Computed values

monoclinic ordered BaTe₀.₂S₀.₈ [C2/m, #12] was studied in r²SCAN + SOC, where its undoped Seebeck coefficient (900 K) equals -711 μV/K. monoclinic NbVCu [P2₁/m, #11] was studied in r2SCAN, where its quadrupole coupling size (V) equals 2.95 MHz, its highest NQR line (V) equals 0.628 MHz, its field gradient Vzz (Cu) equals 0.35 ×10²¹ V/m², its field gradient's asymmetry (Cu) equals 0.72, its quadrupole coupling size (Cu) equals 1.87 MHz and its highest NQR line (Cu) equals 1.01 MHz. Within r2SCAN, orthorhombic HfRh₆Ga₅ [Cmmm, #65] is found to have a nearest neighbours (Rh–Ga) of 2.57 Å and a nearest neighbours (Hf–Rh) of 2.69 Å. A Ge_As center in orthorhombic LiBeB₅As [Cmce, #64] was studied in r²SCAN+rVV10, against HSE06's band edges, where its defect's acceptor level, above the valence-band top equals 0.89 eV, its defect's deepest level, from the nearer band edge equals 0.89 eV, its peak energy of the acceptor's emission equals 1.80 eV and its defect's classical barrier to capture equals 1.75 eV. orthorhombic Sn(PO₄)F [Pnma, #62] was studied in r²SCAN shifted to the HSE06 gap, where its onset of direct absorption at 1 per μm equals 5.87 eV, its calculated onset above band gap equals 0.90 eV, its onset of direct absorption at 10 per μm equals 6.73 eV, its direct absorption at 589 nm equals 0.00 per μm and its efficiency of an ideal solar cell 0.5 μm thick by direct absorption equals 0.0 %. Within r2SCAN, S in place of C at the interface of TiC(111) on 4H-SiC(0001) (3.05×10¹⁴ per cm²) (remark: the cell has a built-in field; a lone dopant may differ; an idealized interface; this method failed its lab check on Si and Ge) is found to have an electron barrier of 0.97 eV and a hole barrier of 1.63 eV. the PbZr₀.₂₅Ti₀.₇₅O₃/SrZr₀.₂₅Ti₀.₇₅O₃ interface on a (001) PbZr₀.₂₅Ti₀.₇₅O₃ substrate was studied in a dielectric-dependent hybrid + SOC, where its hole barrier from the first layer into the second equals 1.02 eV, its calculated first layer's gap equals 2.48 eV and its calculated second layer's gap equals 3.67 eV. ScHf3Zn4 [Pmmm] was studied in r2SCAN, where its colour CIELAB (L*) equals 79, its colour CIELAB (a*) equals -1, its colour CIELAB (b*) equals 2 and its colour CIELAB (C*) equals 2. Within r2SCAN, orthorhombic Ti₃Mn [Cmcm, #63] is found to have a mean Bader charge (Ti) of 0.48 e and a mean Bader charge (Mn) of -1.44 e. Within r2SCAN, Sr3Pt3Ga8 [Immm] is found to have an interband ε2 (3 eV) of 16 and an interband ε2 (5 eV) of 6.1. Within r²SCAN+rVV10, trigonal VPtS₃Te [P3m1, #156] is found to have a volume of 21 Å³/atom. Electrons in Sb2TeS2 [R3m] was studied in r²SCAN + SOC (remark: The undoped crystal's own electrons and holes change the coefficient by 10 μV/K or more up to 10¹⁸ per cm³ at 600 K and up to 10¹⁹ at 900 K, and the second set's often at heavier doping and lower temperature too. Those values, of which some even have their sign reversed, hang on the gap, and on giving electrons and holes the same relaxation time. r2SCAN usually makes a gap too narrow. HSE06 gives these bands a gap of 0.70 eV), where its Seebeck coefficient at 900 K (doping 1e+18 per cm³) equals 27 μV/K, its Seebeck coefficient at 900 K (doping 1e+19 per cm³) equals -206 μV/K, its Seebeck coefficient at 900 K (doping 1e+20 per cm³) equals -186 μV/K and its Seebeck coefficient at 900 K (doping 1e+21 per cm³) equals -107 μV/K. MgCdS2 [R3m] was studied in HSE06+D3, where its calculated least direct gap equals 3.07 eV, its density equals 3.61 g/cm³ and its energy above competing phases equals 63 meV/atom. The (001) surface of orthorhombic Lu₃Si₄ [Immm, #71] was studied in r2SCAN, where its surface energy equals 1.3 J/m2. Within r²SCAN + SOC, holes in AgCd2InSe4 [I-42m] (remark: The undoped crystal's own electrons and holes change the coefficient by 10 μV/K or more up to 10¹⁹ per cm³ at 900 K, and the second set's often at heavier doping and lower temperature too. Those values hang on the gap, and on giving electrons and holes the same relaxation time. r2SCAN usually makes a gap too narrow. HSE06 gives these bands a gap of 1.13 eV) is found to have a highest power factor over relaxation time (300 K) of 7.9 ×10¹⁰ W/(m K² s), a highest power factor over relaxation time (600 K) of 28 ×10¹⁰ W/(m K² s) and a highest power factor over relaxation time (900 K) of 46 ×10¹⁰ W/(m K² s). Within r2SCAN, orthorhombic ErCmS₃ [Cmcm, #63] is found to have an energy of formation of -2.3 eV/atom. hcp Gd [P63/mmc] was studied in r2SCAN, where its net moment equals 7.9 μB/atom. Experimentally, it has a saturation moment per atom of 7.63 μB (hcp). Within r2SCAN, orthorhombic MnPd₆Zn₅ [Cmmm, #65] is found to have a states at the Fermi level per eV per atom of its element (Mn 3d) of 0.17, a states at the Fermi level per eV per atom of its element (Pd 4d) of 0.091 and a states at the Fermi level per eV per atom of its element (Zn 3d) of 0.005. orthorhombic Mg₆Sn₂Si [Immm, #71] (for T = 300 K) was studied in r2SCAN, where its cubic forces at classical thermal displacements percent of harmonic equals 21, its four phonon percent of heat carrying phonons scattering equals 5 and its tunnelling percent of conductivity equals 4. FrRbAu2 [Amm2] was studied in r2SCAN, where its mean electron mass equals 0.22 m_e. Within r²SCAN+D3(BJ), trigonal AcHgO₆I [P312, #149] (+3% isotropic strain within the (0001) plane) is found to have a volume of 16 Å³/atom. tetragonal K₂PbP₄O₁₂ [I4̄, #82] (for T = 300 K) was studied in r2SCAN, where its frequency below which heat is carried (50%) equals 38 cm-1 and its frequency below which heat is carried (90%) equals 490 cm-1. The F_O–F_O complex in monoclinic ZrO₂ was studied in HSE06 (remark: another spin is within 0.1 eV), where its net spin moment (charge 0) equals 0 μB. Within r2SCAN, tetragonal Hf₅TaSi₄ [P4/m, #83] is found to have a calculated band gap with spin-orbit coupling of 0.00 eV.